Simulation summary

AFQMC on cohesion (against r2SCAN) gives dolomite-type MgCd(CO3)2 in R-3 a correction by AFQMC to the cohesive energy of -0.06 eV per atom.